DFT results

CuAgAu2 [P4/mmm, no. 123]
functional: r²SCAN
Im ε_inter at ħω = 3 eV: 8.6
Im ε_inter at ħω = 5 eV: 4.4

Ti3VS3Se5 [P3m1, no. 156], uniaxial strain ∥ [1-100]: +3%
functional: BEEF-vdW
net magnetization: 0.09 Bohr magnetons per atom

CsCdBiBr6 [P312, no. 149]
functional: SOGGA
remark: doubtful
electron effective mass m*: 0.88 m0

Ca8Ag2Al [C2/m, no. 12]
functional: r²SCAN
4d orbital population per Ag atom (occupied states): 9.9
centroid of the occupied Ag 4d PDOS (EF = 0): -5.18 eV
3p orbital population per Al atom (occupied states): 3.7
centroid of the occupied Al 3p PDOS (EF = 0): -1.12 eV

HfTa2CrC3 [R3m]
functional: r²SCAN
remark: doubtful: a missing or small moment may come from starting with too little spin, or none
near-Fermi-level density of states (DOS, window half-width ≈ 0.2 eV): 0.640 states/eV per atom

Sr2Pd5Ga5 [Pmmm, no. 47]
functional: r²SCAN
average net Bader charge per Sr atom: 1.39 e
average net Bader charge per Pd atom: -0.66 e
average net Bader charge per Ga atom: 0.10 e

Sc5Ge3 [P63/mcm, no. 193]
functional: r²SCAN
electron population outside the atomic regions per formula unit: 0.20

Ag8In [I4/mmm], (001) surface, 8.3 Å film
functional: r2SCAN+SOC
near-Fermi-level density of states (DOS, window half-width ≈ 0.2 eV): 0.356 states/eV per atom